Computed values

Compound & Symmetry & Method & Remark & Result \\
\hline
Nb5C6 & P63/mcm & DFT-PBEsol & - & volume of the conventional unit cell (22 atoms) 257.9 Å³ \\
CrAu4 & C2/m & DFT-r2SCAN & - & unit cell volume 170.9 Å³; number of atoms in the cell 10; volume per atom 17.09 Å³ \\
Ta2MnFe3 & R-3m & DFT-r2SCAN & - & volume of the unit cell (hexagonal axes, Z = 3) 241.7 Å³ \\
V3O5 & C2/c & r²SCAN+U & - & unit cell volume 388.2 Å³; number of formula units Z 4 \\
LaAlF6 & Fm-3m & DFT-PBEsol & - & volume of the unit cell 564.5 Å³; number of atoms in the cell 32 \\
ZrMoIr2Si2 & Pmc21 & revTPSS & - & unit-cell volume 178.3 Å³; number of atoms in the cell 12 \\
InBN2 & P-6m2 & DFT (LDA) & - & volume of the conventional unit cell (4 atoms) 54.88 Å³; volume per atom 13.72 Å³ \\
WTiO4 & Pnc2 & DFT-PBE & - & cell volume V 131.3 Å³; number of atoms in the cell 12 \\
AsSeBr & P63mc & PBEsol+D3 & - & cell volume 149.8 Å³; number of formula units Z 2; volume per atom 24.97 Å³ \\
Ga2AlP2As & Fmmm & r²SCAN-L & - & volume of the conventional unit cell 416.3 Å³; number of atoms in the cell 24 \\
BaMgSiS4 & Ama2 & DFT-r2SCAN & - & unit cell volume 722.1 Å³; number of formula units Z 4 \\
Rb3K2IO6 & C2/m & DFT-r2SCAN & - & cell volume 441.1 Å³; number of formula units Z 2 \\
MnZn & Pm-3m & SevenNet-l3i5 (machine-learned potential) & not the ground state & volume of the conventional unit cell 27.02 Å³; number of atoms in the cell 2; volume per atom 13.51 Å³ \\
MgPt3O4 & C2/m & DFT-r2SCAN & - & unit cell volume 189.1 Å³; number of formula units Z 2; volume per atom 11.82 Å³ \\
NbRuIn2Sn3 & Pmm2 & DFT-r2SCAN & - & unit cell volume 1962 Å³; number of formula units Z 11; volume per atom 25.48 Å³ \\
Hf3Si3N8 & R3 & SevenNet-l3i5 (machine-learned potential) & - & volume of the unit cell (hexagonal axes) 491.3 Å³; number of atoms in the cell 42; volume per atom 11.70 Å³ \\
RbHgInF6 & P312 & DFT-PBEsol & - & volume of the unit cell 177.4 Å³; number of atoms in the cell 9; volume per atom 19.71 Å³ \\
MgCdSe2 & I-42d & PET-MAD-S 1.6 (machine-learned potential) & - & unit cell volume 439.6 Å³; number of formula units Z 4 \\
SnSi3 & P-4m2 & PET-OMAD-S (machine-learned potential) & - & conventional cell volume 92.77 Å³; number of formula units Z 1 \\
Ca3WN3 & Cmcm & DFT-r2SCAN & - & unit-cell volume (Z = 4) 462.3 Å³ \\
Zr6ZnN & P-1 & DFT-r2SCAN & - & cell volume 157.9 Å³; number of atoms in the cell 8; volume per atom 19.74 Å³ \\
hexagonal BaVS3 & P63/mmc & DFT-PBE & - & unit cell volume (10 atoms) 223.7 Å³ \\
Ti3CBi & Pm-3m & r²SCAN+rVV10 & - & cell volume (Z = 1) 78.50 Å³ \\
CsKSnF6 & P3m1 & DFT (LDA) & - & volume of the unit cell (9 atoms) 145.2 Å³ \\